Computed values

| crystal | symmetry | functional | result |
|---|---|---|---|
| Mg₂Zn₃O₅ | R-3m, rhombohedral | PBEsol | unit-cell volume (hexagonal axes) 287.6 Å³; number of formula units Z 3 |
| NdSeCl | Pnma, orthorhombic | PBE | unit cell volume (12 atoms) 293.4 Å³; volume per atom 24.45 Å³ |